Computed values

[r2SCAN+rVV10] Na-Cd compound Na₇Cd₂ (P3̄m1): net magnetization = 0.00 μB/atom
[r2SCAN] Ta-Rh-Cu compound TaRhCu₂ (I4̄m2): computed energy band gap = 0.00 eV
[r2SCAN] barium zirconium oxide Ba₂Zr₃O₈ (C2/m), at 600 K: lattice thermal conductivity along the a axis within a single 100 nm grain = 1.6 W/(m·K), lattice thermal conductivity along the b axis within a single 100 nm grain = 2.1 W/(m·K), κL along c in a single 100 nm grain = 2.4 W/(m·K)
[r2SCAN+rVV10] Al₀.₅₅Ca₀.₂₆Si₀.₁₉O₁.₄₆₅ glass (remark: a learned potential made the glass; this method failed its lab check; its conductivities tend to be low): vibrational thermal conductivity at 600 K in the Allen–Feldman model = 1.28 W/(m·K)
[sX-LDA] Bi2O3 (P-421c): computed energy band gap = 2.39 eV; vs lab value: band gap = 2.58 eV (β, tetragonal)
[PBEsol] Hf-Au-Cd compound Hf₂Au₄Cd₃ (P3̄m1): bulk modulus B = 132 GPa
[HSE06] O₀.₆₆₆₇Te₀.₃₃₃₃ glass, Sb-on-Te substitution (Sb_Te) (remark: this method missed its lab check; a learned potential made the glass): std. dev. over sites, vertical level vs. VBM, 0 → +1 = 0.35 eV, std. dev. over sites, vertical level vs. VBM, 0 → -1 = 0.31 eV
[PET-OMat-S (machine-learned potential)] Pu-Co compound PuCo₃ (R3̄m), +1% biaxial strain in the (0001) plane: ΔE vs. the undeformed cell = 2.474 meV atom⁻¹, mean in-plane stress (negative in compression) = 2.705 GPa